DFT results

DFT-r2SCAN run on La3BiO6 in No. 148, non-spin-polarized finished: D_calc = 6.61 g/cc, E_coh = 6.17 eV/atom
DFT-r2SCAN run on Fe3Ni3Sb2As in No. 174 (remark: not the ground state) finished: D_calc = 8.252 g/cc, mean distance to the closest neighbouring atom = 2.411 angstrom, a-axis length = 6.179 angstrom, unit-cell edge length c = 4.029 angstrom, average distance between As and its 9 nearest neighbours = 2.439 angstrom, average distance between Sb and its 9 nearest neighbours = 2.691 angstrom
DFT-r2SCAN run on ZnBeSe2 in No. 31 finished: D_calc = 4.86 g/cc, E_coh = 3.45 eV/atom
r2SCAN+rVV10 run on amorphous Y2O3-doped TiO2 (6.4 mol% Y2O3) (remark: a learned potential made the glass) finished: material density = 4.13 g/cc
DFT-r2SCAN run on SnP4O12 in No. 15 finished: D_calc = 3.27 g/cc
r2SCAN+U run on Li2MnWO6 in No. 146 finished: D_calc = 6.13 g/cc, energy relative to competing phases = 55 meV atom⁻¹
r2SCAN+rVV10 run on CrTa3Se8 in No. 187 finished: D_calc = 7.81 g/cc
DFT-r2SCAN run on Mg6PdZn5 in No. 10 finished: D_calc = 4.72 g/cc
r2SCAN+rVV10 run on amorphous SiO2-ZrO2-P2O5 (23.7 mol% ZrO2 and 3.1 mol% P2O5, balance SiO2) (remark: a learned potential made the glass; the cells have voids) finished: material density = 2.83 g/cc
DFT-r2SCAN run on Lu3O4 in No. 227 finished: D_calc = 9.59 g/cc, energy relative to competing phases = 237 meV atom⁻¹, E_coh = 6.92 eV/atom, DOS(EF) = 0.51 per eV per atom
DFT-r2SCAN run on Mn4Si7 in No. 116 finished: D_calc = 5.39 g/cc [measured: density 5.186 g/cm³ (tetragonal Mn4Si7 type)]
DFT-r2SCAN run on 2H-LiNbSe2 finished: D_calc = 5.87 g/cc, energy relative to competing phases = -28 meV atom⁻¹
DFT-r2SCAN run on amorphous Zr75Ni14Nb11 (remark: a learned potential made the glass) finished: material density = 6.916 g/cc, average number of nearest neighbors per atom = 12.384, mean bond distance = 3.096 angstrom, energy of formation = 0.012 eV/atom
r2SCAN+rVV10 run on Sc2SbTe5 in No. 12 finished: D_calc = 5.59 g/cc, energy relative to competing phases = 26 meV atom⁻¹, E_coh = 3.88 eV/atom
DFT-r2SCAN run on amorphous Fe57B21W14Al8 (remark: a learned potential made the glass) finished: material density = 9.145 g/cc, average number of nearest neighbors per atom = 12.053, mean bond distance = 2.515 angstrom, energy of formation = 0.057 eV/atom
r2SCAN+rVV10 run on amorphous Sb39Te39Ge22 (remark: a learned potential made the glass) finished: material density = 5.83 g/cc
r2SCAN+rVV10 run on Mn2SBr2 in No. 119 finished: D_calc = 3.80 g/cc, E_coh = 3.72 eV/atom
DFT-r2SCAN run on Ge5MoRh4 in No. 123 finished: D_calc = 10.10 g/cc, mean distance to the closest neighbouring atom = 2.620 angstrom, a-axis length = 3.111 angstrom, unit-cell edge length c = 14.78 angstrom, avg. 1NN shell distance (Ge site) = 2.805 angstrom
DFT-r2SCAN run on Pd2Au in Immm finished: D_calc = 14.4 g/cc
r2SCAN+U+rVV10 run on Cu2MgO4 in No. 141 finished: D_calc = 4.66 g/cc, energy relative to competing phases = 117 meV atom⁻¹
r2SCAN+rVV10 run on amorphous Si79Ti16Mg5 oxide (remark: a learned potential made the glass) finished: material density = 2.34 g/cc
r2SCAN+rVV10 run on amorphous Ga30Ge14As6Te50 (remark: a learned potential made the glass) finished: material density = 5.32 g/cc
DFT-r2SCAN run on Cu2SiO3 in No. 36 finished: D_calc = 4.72 g/cc, energy relative to competing phases = 149 meV atom⁻¹, E_coh = 5.11 eV/atom
DFT-r2SCAN run on Bi2MgO6 (magnesium bismuthate) in No. 150 finished: D_calc = 7.77 g/cc, energy relative to competing phases = 64 meV atom⁻¹, E_coh = 3.93 eV/atom
r2SCAN+U run on MnFeO2 in No. 115 finished: D_calc = 4.70 g/cc, energy relative to competing phases = 52 meV atom⁻¹
r2SCAN+rVV10 run on amorphous Te51Sb49 (remark: a learned potential made the glass) finished: material density = 5.917 g/cc, E = 22.566 GPa, average number of nearest neighbors per atom = 2.687, mean bond distance = 2.903 angstrom, energy of formation = 0.022 eV/atom
r2SCAN+rVV10 run on Ti6ZnSb in No. 200 finished: D_calc = 5.85 g/cc, energy relative to competing phases = 26 meV atom⁻¹, E_coh = 4.52 eV/atom, DOS(EF) = 0.94 per eV per atom
DFT-r2SCAN run on TmRu2Si2 in No. 139 finished: D_calc = 8.75 g/cc, energy relative to competing phases = -146 meV atom⁻¹, DOS(EF) = 0.43 per eV per atom
r2SCAN+rVV10 run on amorphous ZrO2/Ta2O5-doped HfO2 (14.5 mol% ZrO2 and 3.6 mol% Ta2O5) (remark: a learned potential made the glass) finished: material density = 8.911 g/cc, E = 148.403 GPa, average number of nearest neighbors per cation = 6.503, mean bond distance = 2.108 angstrom, energy of formation = -3.666 eV/atom
DFT-r2SCAN run on Ta7Nb8PtC16 in No. 2 finished: D_calc = 11.08 g/cc, energy relative to competing phases = 150 meV atom⁻¹, E_coh = 7.84 eV/atom, DOS(EF) = 0.33 per eV per atom
DFT-r2SCAN run on amorphous Zr62W38 (remark: a learned potential made the glass) finished: material density = 10.3 g/cc
DFT-r2SCAN run on La2Rh4GeAs3 in No. 115 finished: D_calc = 8.83 g/cc